Computed values

Experiment gives Gd3CuGeS7 (P63) a density of 5.6055 g/cm³ (hexagonal, calculated from X-ray cell). Within r2SCAN meta-GGA, Gd3CuGeS7 in P6_3, #173 is found to have a modulus of rigidity of 34.8 GPa, an elastic modulus (E) of 89.3 GPa, a Poisson's ratio of 0.28, a crystal density of 5.53 g/cm3, a bulk modulus (K) of 67.2 GPa and an AU of 0.70.
Within r2SCAN meta-GGA, Mg8Al in I4/mmm is found to have a modulus of rigidity of 25.2 GPa, an elastic modulus (E) of 63.2 GPa, a Poisson's ratio of 0.25, a crystal density of 1.87 g/cm3, a bulk modulus (K) of 42.7 GPa and an AU of 0.22.
the barium ruthenium lead oxide BaRuPb2O6 in R-3, #148 was studied in SevenNet-l3i5 (machine-learned potential), where its lowest ω_opt(Γ) (< 0 if imaginary) equals 68.56 cm-1.
the silver telluride Ag2Te17 in C2, #5 was studied in r2SCAN+rVV10, where its formation energy per atom equals 0.00 eV atom⁻¹.
Within r2SCAN meta-GGA, the Mn-Co-Al compound MnCoAl5 in P4/mmm, #123 is found to have a principal EFG component Vzz at the Mn site of -0.93 ×10²¹ V/m², a quadrupole asymmetry parameter for manganese of 0.00, an absolute value of eQV_zz/h at the manganese nucleus of 7.42 MHz, a highest pure quadrupole resonance frequency of manganese of 2.23 MHz, a principal EFG component Vzz at the Co site of 3.23 ×10²¹ V/m² and a quadrupole asymmetry parameter for cobalt of 0.00.
Within DFT (PBEsol), neutral V_Y in Y2Ir4Ge3Si in P-4m2, #115 (40-atom cell, from the pure elements) is found to have a formation energy E_f of 4.59 eV.
As measured, KOH (P21/m) has a formation enthalpy of -425 kJ/mol (298 K). KOH in P21/c was studied in vdW-DF3-opt2, where its formation energy per atom equals -1.45 eV atom⁻¹.
Within r2SCAN+rVV10, Rb2UTe2Se in C2/m, #12 is found to have an energy above the ground-state hull of 0.0 meV atom⁻¹, a cohesive energy per atom of 3.90 eV atom⁻¹ and a crystal density of 5.50 g/cm3.
Within r2SCAN meta-GGA, LiSiON in Pca2_1, #29 (at 600 K) is found to have a phononic part of the thermal conductivity of 9.9 W/(m·K), an isotopically pure κph of 10 W/(m·K), a lattice thermal conductivity at a grain size of 100 nm of 7.5 W/(m·K), a phononic thermal diffusivity of 2.7 mm²/s, a CV of 3.64 MJ/(m³ K) and a mode-heat-capacity-weighted average anharmonic linewidth as a percentage of frequency of 2.1.
the Ca-Rh-Ga compound CaRhGa2 in Cmcm, #63 was studied in r2SCAN meta-GGA, where its B0 equals 61 GPa.
the cesium rubidium copper arsenide CsRb3Cu2As2 in Pm, #6 was studied in r2SCAN+rVV10 shifted to the HSE06 gap, where its theoretical offset of the absorption onset above the band gap equals 0.32 eV, its threshold energy for direct absorption of 10 per micrometer equals 2.48 eV, its optical absorption coefficient for vertical transitions at a wavelength of 589 nm equals 1.5 per μm and its maximum theoretical PV efficiency for a 0.5-micrometer-thick absorber (direct absorption only) equals 20.2 %.
K4ZnP2 in R-3m (at 300 K) was studied in r2SCAN+rVV10, where its a-axis lattice thermal conductivity of a single 100 nm grain equals 1.3 W/(m·K), its intragrain lattice thermal conductivity along b for a grain size of 100 nm equals 1.3 W/(m·K) and its intragranular κ_lat along the c axis (grain size 100 nm) equals 1.1 W/(m·K).
Within r2SCAN meta-GGA, the Mg-Zr-Au compound MgZr2Au6 in C2/m, #12 is found to have a bare intraband plasma frequency ħω_p of 3.69 eV, a smallest principal Drude plasma energy ħω_p of 3.33 eV, an energy of the lowest-lying plasmon of 11.70 eV, a solar-weighted absorptance of an optically thick sample of 47 %, a fraction of daylight transmitted by a 10-nm-thick film of 22 % and a width of the energy range where the principal components of Re ε differ in sign of 0.00 eV.
Co9FeO20 in P-1 was studied in r2SCAN+U+rVV10, where its effective mass of electrons in the layer plane equals 23 m0, its electron effective mass for density of states calculations equals 11 m0, its CB effective density of states at 300 K equals 9.5e+20 cm⁻³, its energy offset of the next same-spin conduction band equals 0.15 eV, its mh* equals 21 m0 and its effective mass of holes within the layers equals 14 m0.
KSnFI2 in P21/m (-3% biaxial strain in the (001) plane) was studied in Hartree-Fock, where its theoretical minimum direct band gap equals 8.576 eV.
A random alloy of Pd0.746Rh0.254 in Fm-3m was studied in r2SCAN meta-GGA, where its average magnitude of the local Pd spin moment (atomic spheres) equals 0.47 μB and its average magnitude of the local Rh spin moment (atomic spheres) equals 1.34 μB.
Within r2SCAN shifted to the HSE06 gap, olivine lithium zinc chloride is found to have a real part of the refractive index for E ∥ a at 589 nm of 1.72, a refractive index at 589 nm for light polarized along b of 1.73 and a n (E ∥ c, λ = 589 nm) of 1.75.
Within r2SCAN meta-GGA, the samarium platinum silicide SmPtSi in I4_1md, #109 is found to have a principal EFG component Vzz at the Si site of 1.89 ×10²¹ V/m² and a quadrupole asymmetry parameter for silicon of 0.41.
V_B in Sr3BN3 in P4/mmm, #123 was studied in r2SCAN with HSE06 band edges, where its unpaired electron number in the q = +1 state equals 2, its unpaired electron number in the q = 0 state equals 1, its unpaired electron number in the q = -1 state equals 0.00, its unpaired electron number in the q = -2 state equals 1 and its unpaired electron number in the q = -3 state equals 0.00.
Within r2SCAN meta-GGA, the Co-Ni-Pd compound Co2NiPd in P4/nmm, #129 is found to have a mean imaginary dielectric constant ε₂ due to interband transitions at wavelengths of 800 to 2500 nm of 49.
Within HSE06 hybrid DFT, the cesium cadmium zinc fluoride Cs2CdZn3F12 in R-3m, #166 is found to have a theoretical Eg (one spin channel) of 7.31 eV.
Ba2CeCu2Se5 in C2/m was studied in r2SCAN+rVV10, where its formation energy per atom equals -1.65 eV atom⁻¹.
the lanthanum gold carbide La2AuC2 in C2/c, #15 was studied in r2SCAN meta-GGA, where its optical dielectric constant (real part, 633 nm) equals -2.3 and its ε″(633 nm) equals 11.
the chromium tin germanide Cr6SnGe in P-6m2, #187 (1 + 1 superlattice) was studied in optB86b-vdW, where its density of states within about 0.4 eV of the Fermi energy equals 1.261 states/eV per atom.
Within r2SCAN meta-GGA, the bismuth copper oxide Bi3CuO6 in Cmc2_1, #36 is found to have a formation energy per atom of -1.02 eV atom⁻¹.
Within r2SCAN meta-GGA, the (221) surface plane of Zr-Sn compound Zr3Sn2 in P4/mbm, #127 is found to have an electron work function of 4.14 eV.
Experiment gives Zn2SiO4 (R-3) a refractive index of 1.691 (willemite, at 589 nm) and a size of the birefringence of 0.02 (rhombohedral). Within r2SCAN shifted to the HSE06 gap, α-zinc orthosilicate is found to have a long-wavelength refractive index of 1.67, an electronic dielectric constant of 2.79, a refractive index at 589 nm of 1.69, a long-wavelength refractive-index anisotropy of 0.019, a Δn at 589 nm of 0.020 and an Abbe number Vd of 54.
C on O's site in orthorhombic-I ZrO2 in Pbca (site 8c at 0.0 0.02 0.74) was studied in r2SCAN with HSE06 band edges, where its unpaired electron number in the q = +4 state equals 0.00, its unpaired electron number in the q = +3 state equals 1, its unpaired electron number in the q = +2 state equals 0.00, its unpaired electron number in the q = 0 state equals 0.00, its unpaired electron number in the q = -1 state equals 1 and its unpaired electron number in the q = -2 state equals 0.00.
Within HSE06 hybrid DFT, the barium tantalum fluoride BaTaF7 in Pa-3, #205 is found to have a theoretical energy gap of 8.11 eV.
Ba2TeSe2 in I4/mmm, #139 was studied in PBE0, where its theoretical energy gap equals 2.59 eV.
the bismuth iron chloride BiFeCl4 in P4/nnc, #126 was studied in r2SCAN meta-GGA, where its magnetization M equals 0.00 μB/atom.
Within SCAN+rVV10, Se_S (6-fold site) in Bi3TeS2 in P-3m1, #164 (1 in 12) is found to have a theoretical HOMO-LUMO gap of 0.000 eV.